DFT results

* InAuAg₂Sr (Imm2): r²SCAN small-sphere absorption in water over the 400–700 nm range 33 μm²/μm³, small-sphere absorption in water over the 700–1350 nm range 3.9 μm²/μm³